{"formula": "Mg2Ni3Cu", "sg": "R-3m", "xc": "r²SCAN", "permittivity at 633 nm (ε1)": -9.5, "permittivity at 633 nm (ε2)": 16}
{"formula": "SrIr2Ga2", "sg": "P4/nmm", "xc": "r²SCAN", "permittivity at 633 nm (ε1)": -2.2, "permittivity at 633 nm (ε2)": 24}
{"formula": "SrRhCu2", "sg": "R-3m", "xc": "r²SCAN", "permittivity at 633 nm (ε1)": -0.05, "permittivity at 633 nm (ε2)": 18}
{"formula": "Pd2Pt5Ga", "sg": "Pbam", "xc": "r²SCAN", "permittivity at 633 nm (ε1)": -17, "permittivity at 633 nm (ε2)": 24}
{"formula": "ScRh3B4", "sg": "P6_3/m", "xc": "r²SCAN", "permittivity at 633 nm (ε1)": 7.5, "permittivity at 633 nm (ε2)": 30}
{"formula": "Mg5Rh3", "sg": "I4/mmm", "xc": "r²SCAN", "permittivity at 633 nm (ε1)": -9.7, "permittivity at 633 nm (ε2)": 14}
{"formula": "Co2NiInC", "sg": "P4/mmm", "xc": "r²SCAN", "permittivity at 633 nm (ε1)": 2.3, "permittivity at 633 nm (ε2)": 16}
{"formula": "SrCa2AgN", "sg": "P4/mmm", "xc": "r²SCAN+rVV10", "permittivity at 633 nm (ε1)": 2.9, "permittivity at 633 nm (ε2)": 3.4}